First-principles data

Compound & Symmetry & Case & Theory & Remark & Result \\
\hline
triclinic Zr₂ON₂ & P1, triclinic & O-site C, 1a site (0.29, 0.3, 0.82), most favorable growth conditions for the defect & r2SCAN with HSE06 band edges & further charges may be stable & E_f(q = -2, EF = E_VBM) 6.67 eV \\
orthorhombic calcium selenogallate & Fddd, orthorhombic & vacant Ca site, 8b (0.12 0.12 0.62), allowed μi giving the lowest defect E_form & r2SCAN with HSE06 band edges & - & E_f(q = +3, EF = E_VBM) 1.43 eV; E_f(q = +1, EF = E_VBM) 2.00 eV; E_f(q = 0, EF = E_VBM) 1.92 eV; E_f(q = -1, EF = E_VBM) 2.59 eV; E_f(q = -2, EF = E_VBM) 3.37 eV \\
fergusonite lutetium orthotantalate & C2/c, monoclinic & Ta-on-Lu antisite, at the defect's most favorable μ limit & r2SCAN with HSE06 band edges & - & E_f(q = +2, EF = E_VBM) -6.94 eV; E_f(q = +1, EF = E_VBM) -2.96 eV; E_f(q = 0, EF = E_VBM) 2.02 eV; E_f(q = -1, EF = E_VBM) 7.12 eV; E_f(q = -3, EF = E_VBM) 18.22 eV; E_f(q = -4, EF = E_VBM) 23.72 eV \\
orthorhombic Ag₂SnTe₂Se & Cmc2₁, orthorhombic & Ag-on-Sn antisite, at the defect's most favorable μ limit & r2SCAN+rVV10 with HSE06 band edges & further charges may be stable & E_f(q = 0, EF = E_VBM) 1.34 eV; E_f(q = -1, EF = E_VBM) 1.52 eV; E_f(q = -2, EF = E_VBM) 1.95 eV; E_f(q = -3, EF = E_VBM) 3.24 eV \\
paralstonite barium calcium carbonate & - & H at an interstitial site, at the defect's most favorable μ limit & r2SCAN with HSE06 band edges & - & E_f(q = +1, EF = E_VBM) -1.12 eV; E_f(q = -1, EF = E_VBM) 5.73 eV \\
monoclinic Cs₂Ac₂ZrSe₆ & C2/m, monoclinic & vacant Zr site, at the defect's most favorable μ limit & r2SCAN+rVV10 with HSE06 band edges & further charges may be stable & E_f(q = -2, EF = E_VBM) 6.57 eV; E_f(q = -3, EF = E_VBM) 7.97 eV; E_f(q = -4, EF = E_VBM) 9.73 eV \\
monoclinic BaZnGaF₇ & P2₁/c, monoclinic & Ba-site Tb, at the defect's most favorable μ limit & r2SCAN with HSE06 band edges & - & E_f(q = +1, EF = E_VBM) -3.68 eV; E_f(q = 0, EF = E_VBM) 2.11 eV; E_f(q = -1, EF = E_VBM) 9.32 eV \\
hexagonal RbMgF3 & P63/mmc & Rb vacancy, site 4f at 1/3 2/3 0.1, in the growth that favours it most & r2SCAN with HSE06 band edges & further charges may be stable & E_f(q = 0, EF = E_VBM) 0.94 eV; E_f(q = -1, EF = E_VBM) 3.56 eV \\
monoclinic Ac₃Si₂S₈I & C2/c, monoclinic & I-on-S antisite, at (0.07, 0.15, 0.54), Wyckoff 8f, defect E_form minimized over allowed chemical potentials & r2SCAN+rVV10 with HSE06 band edges & - & E_f(q = +1, EF = E_VBM) -1.00 eV; E_f(q = 0, EF = E_VBM) 1.68 eV; E_f(q = -1, EF = E_VBM) 4.05 eV \\
trigonal Pb₂(BO₃)Br & P321, trigonal & Br interstitial, at the defect's most favorable μ limit & r2SCAN with HSE06 band edges & - & E_f(q = 0, EF = E_VBM) 1.88 eV; E_f(q = -1, EF = E_VBM) 2.96 eV \\
tetragonal Ag₂AlBS₄ & I4̄, tetragonal & B-site Be, at the defect's most favorable μ limit & r2SCAN with HSE06 band edges & - & E_f(q = 0, EF = E_VBM) 1.12 eV; E_f(q = -1, EF = E_VBM) 1.30 eV \\
tetragonal strontium magnesium molybdenum oxide & - & vacant O site, Wyckoff site 8h, x = 0.22, y = 0.29, z = 0, growth conditions giving the lowest defect formation energy & r2SCAN with HSE06 band edges & further charges may be stable & E_f(q = +2, EF = E_VBM) -5.06 eV; E_f(q = +1, EF = E_VBM) -2.50 eV \\
orthorhombic ordered Mg₀.₅Cd₀.₅Te & Pmc2₁, orthorhombic & Cd-on-Te antisite, 2a site (0, 0.16, 0.63), most favorable growth conditions for the defect & r2SCAN+rVV10 with HSE06 band edges & - & E_f(q = +2, EF = E_VBM) 0.32 eV; E_f(q = +1, EF = E_VBM) 1.44 eV; E_f(q = 0, EF = E_VBM) 2.71 eV; E_f(q = -1, EF = E_VBM) 4.71 eV; E_f(q = -2, EF = E_VBM) 7.22 eV; E_f(q = -3, EF = E_VBM) 10.31 eV \\
orthorhombic ordered GeSe₀.₅S₀.₅ & Pmc2₁, orthorhombic & Se-site N, at the defect's most favorable μ limit & r2SCAN+rVV10 with HSE06 band edges & further charges may be stable & E_f(q = 0, EF = E_VBM) 2.16 eV; E_f(q = -1, EF = E_VBM) 2.42 eV \\
Cd2SiAs4 & Pnma & Ge on As's site, site 4c at 0.11 0.25 0.43, in the growth that favours it most & r2SCAN with HSE06 band edges & - & E_f(q = 0, EF = E_VBM) 0.81 eV; E_f(q = -1, EF = E_VBM) 0.83 eV \\
Ba2WO3F4 & Cc & N on O's site, site 4a at 0.37 0.06 0.79, in the growth that favours it most & r2SCAN with HSE06 band edges & further charges may be stable & E_f(q = +2, EF = E_VBM) -1.14 eV; E_f(q = +1, EF = E_VBM) 0.70 eV; E_f(q = 0, EF = E_VBM) 2.86 eV; E_f(q = -1, EF = E_VBM) 5.07 eV \\